Calculated properties

Crystal	Space group	System	Theory	Remark	Result
CaAl1.5Lu0.5O4	Pnma	random substitutional alloy	hybrid DFT (HSE06)	-	calculated band gap with SOC 5.81 eV; calculated band gap bowing parameter 2.19 eV; optical bowing coefficient including spin–orbit interaction 2.87 eV
Sr3Pt3Al2	Pnma	-	DFT (r2SCAN)	-	calculated band gap with SOC 0.00 eV
Sc2BiSb	R-3m	-	hybrid DFT (HSE06)	-	calculated band gap with SOC 0.00 eV
YIrGa3	P21/m	-	DFT (r2SCAN)	-	calculated band gap with SOC 0.00 eV
PuNiAs	P63/mmc	-	DFT (r2SCAN)	-	calculated band gap with SOC 0.00 eV
Ta5Fe	P4/mmm	-	DFT (r2SCAN)	-	calculated band gap with SOC 0.00 eV
NiPdTe6	R-3	-	r²SCAN+rVV10	-	calculated band gap with SOC 0.00 eV
Zr0.625Hf0.375O2	Pbca	random substitutional alloy	hybrid DFT (HSE06)	-	calculated band gap with SOC 5.52 eV; calculated lowest direct bandgap 5.70 eV; calculated band gap bowing parameter 0.33 eV
Nb2PtS6	C2/m	-	hybrid DFT (HSE06)	-	calculated band gap with SOC 0.00 eV
SrHf0.125Zr0.875O3	I4/mcm	random alloy	hybrid DFT (HSE06)	The cell didn't keep the structure that is given, since the atoms of one kind of site moved 0.37 Å together, so its values are those of a distorted form	calculated band gap with SOC 5.23 eV; calculated lowest direct bandgap 5.54 eV
NaTl	Cmcm	-	DFT (r2SCAN)	-	calculated band gap with SOC 0.00 eV